1. Ta₂PdS₃Se₃ (space group #8): PBE+D3(BJ) volume of the unit cell 360.6 Å³, number of atoms in the cell 18